{"formula": "orthorhombic yttrium oxyborate", "sg": "#36", "xc": "r²SCAN", "magnetic moment [μB per formula unit]": 0.00}
{"formula": "cubic Al₃₁SbN₃₂", "sg": "#215", "xc": "r²SCAN", "magnetic moment [μB per formula unit]": 0.00}
{"formula": "trigonal Lu₂Cu₂SeS₃", "sg": "#156", "xc": "r²SCAN", "magnetic moment [μB per formula unit]": 0.00}
{"formula": "monoclinic NiTeO₄", "sg": "#10", "xc": "r2SCAN+U+rVV10", "magnetic moment [μB per formula unit]": 0.00}
{"formula": "monoclinic PmYO₃", "sg": "#8", "xc": "r²SCAN", "remark": "4f moments left out", "magnetic moment [μB per formula unit]": 0.00}
{"formula": "orthorhombic Co₄Ni", "sg": "#71", "xc": "MS0", "magnetic moment [μB per formula unit]": 7.78}
{"formula": "tetragonal Ti₅CoSb₂", "sg": "#140", "xc": "r²SCAN", "magnetic moment [μB per formula unit]": 2.74}
{"formula": "cubic In₉O₈", "sg": "#225", "xc": "r²SCAN", "magnetic moment [μB per formula unit]": 0.00}